rubidium sodium beryllium phosphide Rb₂Na₂BeP₂ (R3̄m)
functional: DFT (r2SCAN)
unit cell volume (hexagonal axes): 632.1 Å³
number of formula units Z: 3

strontium hafnium tantalum nitride SrHf₂Ta₂N₅ (R3̄m)
functional: DFT (r2SCAN)
unit cell volume (hexagonal axes, Z = 3): 363.9 Å³
volume per atom: 12.13 Å³

C₆Br₄O₆Ru₂ (C2/m)
functional: rVV10
unit cell volume (36 atoms): 693.5 Å³

Li3RhO4 (Cmmm)
functional: vdW-DF2
remark: not the ground state
unit cell volume (Z = 2): 154.4 Å³

CuAg (P4/nmm)
functional: PET-MAD-S 1.6 (machine-learned potential)
unit cell volume: 57.62 Å³
number of atoms in the cell: 4

molybdenum sulfoselenide (P3̄m1)
functional: r2SCAN+D4
unit cell volume (Z = 4): 233.2 Å³

ZrCu₂Au intermetallic (Fm3̄m)
functional: DFT (PBEsol)
unit cell volume: 240.5 Å³
number of formula units Z: 4

LaMoO4 (C2/c)
functional: DFT (r2SCAN)
unit cell volume (Z = 4): 330.2 Å³
volume per atom: 13.76 Å³